Al2Ir3Ta (P4/mmm, #123) by LDA => conventional cell volume 83.05 Å³, number of atoms in the cell 6
BiK2Tl2 (C2/c, #15) by r²SCAN+rVV10 => unit cell volume 729.0 Å³, number of formula units Z 4
Sr2YbI6 (P-31m) by r²SCAN+rVV10 => unit-cell volume (9 atoms) 391.7 Å³
Mg4Ag3Tl (P4/mmm) by r2SCAN => volume of the unit cell 155.8 Å³, number of formula units Z 1